First-principles data

## rhombohedral In3Al2P2As3 (R3m)
MACE-MPA-0 (machine-learned potential) results
lowest q = 0 optical phonon frequency ν_opt (minus sign if imaginary): 34.59 cm^-1

## TiPtCuIn (F-43m), on the lattice of TiNiCuIn
r2SCAN results
lowest q = 0 optical phonon frequency ν_opt (minus sign if imaginary): 128.9 cm^-1

## orthorhombic ordered CaS0.25Se0.75 (Pmmm)
r2SCAN results
lowest q = 0 optical phonon frequency ν_opt (minus sign if imaginary): 91.03 cm^-1
directionally averaged lattice thermal conductivity κ_L at room temperature: 10.67 W/m-K
Tr(κ_L)/3 at room temperature with zero isotopic mass variance: 11.23 W/m-K

## trigonal Mg2TiO4 (P-3m1)
rigid-ion Morse (force field) results
lowest q = 0 optical phonon frequency ν_opt (minus sign if imaginary): -62.80 cm^-1

## monoclinic LaPdAl (C2/m)
PBEsol results
lowest q = 0 optical phonon frequency ν_opt (minus sign if imaginary): 70.14 cm^-1

## gamma-InSe (R3m), +3.38% [1-100]/[11-20] shear strain
LDA results
lowest q = 0 optical phonon frequency ν_opt (minus sign if imaginary): 38.97 cm^-1

## MgAg2PbSe4 (I-42m)
PBEsol results
lowest q = 0 optical phonon frequency ν_opt (minus sign if imaginary): 28.88 cm^-1

## FrAgS (Cmcm)
r2SCAN results
lowest q = 0 optical phonon frequency ν_opt (minus sign if imaginary): 24.83 cm^-1
⟨ε_∞⟩: 3.817
polarization-averaged long-wavelength refractive index: 1.954

## cubic ScAgCd2 (Fm-3m), biaxially strained by +1.6% in the (111) plane
SevenNet-l3i5 (machine-learned potential) results
lowest q = 0 optical phonon frequency ν_opt (minus sign if imaginary): 77.10 cm^-1

## orthorhombic HfTaNbAl9 (Fmm2)
MACE-MPA-0 (machine-learned potential) results
lowest q = 0 optical phonon frequency ν_opt (minus sign if imaginary): 86.45 cm^-1

## Zr2PdAl3 (R-3m), +1.5% uniaxial strain along [1-100]
HSE06 results
lowest q = 0 optical phonon frequency ν_opt (minus sign if imaginary): 114.4 cm^-1

## orthorhombic Mg5Y (Cmmm), +1.2% [001]/[100] shear strain
r2SCAN results
lowest q = 0 optical phonon frequency ν_opt (minus sign if imaginary): 140.3 cm^-1

## tetragonal Rh2CuAl (P4/mmm)
HSE06 results
remark: doubtful: differences from other cells or methods may come from unequal k-meshes, smearings or other settings
lowest q = 0 optical phonon frequency ν_opt (minus sign if imaginary): 102.3 cm^-1

## trigonal ZrGeC2 (P3m1)
PBEsol results
lowest q = 0 optical phonon frequency ν_opt (minus sign if imaginary): 118.5 cm^-1

## tetragonal Ta8Pt (I4/mmm)
SevenNet-0 (machine-learned potential) results
lowest q = 0 optical phonon frequency ν_opt (minus sign if imaginary): 50.59 cm^-1

## monoclinic ordered PbSi0.5Ge1.5 (Cm), at 2 gigapascals
r2SCAN results
lowest q = 0 optical phonon frequency ν_opt (minus sign if imaginary): 39.21 cm^-1